DFT results

BrCl5Rb2Sn (I4mm) by DFT (PBEsol) -> average high-frequency dielectric constant 3.062, n_∞ (orientational average) 1.750
cubic O3SrTi (Pm-3m) by DFT (PBEsol) -> average high-frequency dielectric constant 6.357, n_∞ (orientational average) 2.521, birefringence (n_e − n_o) 0.000 [experimental value: electronic permittivity 6.1 (from refractive index squared), refractive index 2.41 (cubic, 298 K); O3SrTi (phase not stated): size of the birefringence 0.0024 (single crystal, fully 18O-substituted, approximate low-temperature maximum, under 1.40 kV/cm along [110], rotating analyzer)]